ZrSnPtS6 (P3m1), +1.5% shear strain between [11-20] and [1-100] by PET-MAD-S 1.6+D3(BJ) (machine-learned potential) => lowest Γ-point phonon frequency excluding acoustic modes (imaginary reported as negative) 27.70 cm^-1
Cu2In2Pd3 (C2/m) by r²SCAN => electric field gradient V_zz at Cu 0.90 ×10²¹ V/m², copper electric field gradient (EFG) asymmetry parameter 0.96, magnitude of the Cu quadrupole coupling constant 4.78 MHz, highest pure quadrupole resonance frequency of copper 2.74 MHz, electric field gradient V_zz at In 6.66 ×10²¹ V/m², indium electric field gradient (EFG) asymmetry parameter 0.20
Cs2F8Ni3 (C2/m) by r2SCAN+U (remark: the magnetic order is undecided) => maximum on-site magnetic moment 1.75 Bohr magnetons, saturation magnetisation μ_0M_s 0.10 T, E(lowest non-FM order) − E(FM) 0.0 meV per magnetic atom
lanthanum stannate pyrochlore by r²SCAN => ΔE(VB1–VB2) 0.00 eV